DFT results

| compound | space group | system | method | remark | formation energy from the elements [eV/atom] | experimental value |
|---|---|---|---|---|---|---|
| RuCoNi2 | #44 | - | r2SCAN meta-GGA | doubtful: it includes the strain energy of another functional's geometry | 0.12 | - |
| C2H6ClCuSe | #14 | - | r²SCAN+rVV10 | - | -0.24 | - |
| Nd3Co3Ga | #63 | - | r2SCAN meta-GGA | - | -0.17 | - |
| Ca2TaTiO6 | #146 | - | MACE-MPA-0 (machine-learned potential) | - | -3.18 | - |
| zirconium tritelluride | #123 | - | MACE-MPA-0 (machine-learned potential) | - | -0.17 | - |
| Sr3Al2As4 | #15 | - | r²SCAN+rVV10 | - | -1.17 | - |
| Ca2LaS3 | #71 | - | r2SCAN meta-GGA | - | -2.39 | - |
| Nb6PtAg | Pm-3 | - | r2SCAN meta-GGA | - | -0.14 | - |
| LiAg2BiCl6 | R3 | - | GGA-PBEsol | - | -0.95 | - |
| molybdenum pentafluoride | #12 | - | r²SCAN+U+rVV10 | - | -2.62 | formation enthalpy = -1387.4 kJ/mol (monoclinic, 298 K) |
| CrSb2 | Pnnm | - | RPBE | - | 0.03 | - |
| CoAl2S4 | #11 | - | r²SCAN+rVV10 | - | -1.03 | - |
| WIr2Ga | #123 | - | HSE06 hybrid DFT | doubtful: it includes the strain energy of another functional's geometry | -0.49 | - |
| CaLaTeSe | #99 | (2,2) superlattice | PET-OMAD-S (machine-learned potential) | - | -1.70 | - |
| La2Ni3IrSi4 | P-4m2 | - | r2SCAN meta-GGA | - | -0.87 | - |
| PtAg2CuAl4 | P3m1 | - | GGA-PBEsol | - | -0.34 | - |
| Mg3Pd4Hg2 | #164 | - | PET-MAD-S 1.6 (machine-learned potential) | - | -0.50 | - |
| Sr3PBr3 | #214 | - | r²SCAN+rVV10 | - | -2.09 | - |
| Ba4CuAuBi2 | #123 | - | rSCAN | - | -0.80 | - |
| indium arsenate | #20 | - | r²SCAN+D3(BJ)-ATM | - | -1.50 | InAsO4 (phase not stated): formation enthalpy = -233.8 kcal/mol (298 K) |
| Cr3Rh | Pm-3n | - | r2SCAN meta-GGA | - | 0.07 | - |
| Ba4CuPdO6 | C2/m | - | GGA-PBEsol | - | -2.05 | - |
| AuGaZrO4 | #8 | - | r2SCAN meta-GGA | - | -2.23 | - |
| La4NdRu4As2P2O6 | I4/mmm | - | r2SCAN meta-GGA | - | -2.35 | - |